First-principles data

ZrS₂ (Fd3̄m) by r²SCAN+rVV10 -> volume of the unit cell (Z = 16) 1122 Å³
Nb₂C (P3̄m1) by r2SCAN -> conventional cell volume 42.37 Å³, number of formula units Z 1
AuCuGa₂Se₄ (I4̄) by PBEsol+D3(BJ) -> unit-cell volume (Z = 2) 357.5 Å³
WMo₂O₈ (P3̄m1) by LDA -> cell volume V 161.5 Å³, number of formula units Z 1
Nb₂V₃Mo (R3̄m) by HSE06 -> volume of the unit cell (hexagonal axes) 276.3 Å³, number of atoms in the cell 18
Sr₄Sc₂Co₂O₉ (Fmmm) by PBE+U -> cell volume 1042 Å³, number of atoms in the cell 68, volume per atom 15.32 Å³
CrVS4 (P-6m2) by PBE+D3(BJ) -> volume of the unit cell 95.26 Å³, number of atoms in the cell 6
ScZrGe (P4/nmm) by PBEsol -> cell volume (6 atoms) 120.9 Å³, volume per atom 20.16 Å³